We ran r²SCAN with HSE06 band edges on Zr on Lu's site in LaLuO3 [Pnma] (remark: further charges may be stable) and found that its ZPL energy for hole capture by the 0 charge state is 5.10 eV, its relaxation energy E_rel (hole capture, initial charge 0) is 0.89 eV, its avg. phonon energy (h⁺ capture at q = 0) is 64 meV, its lower-bound Huang-Rhys factor for capture of a hole by the defect with charge 0 is 14.0, its classical activation barrier to radiationless hole capture at a centre of charge 0 is 4.99 eV and its peak emission energy Eem for hole capture at charge 0 (if radiative) is 4.21 eV.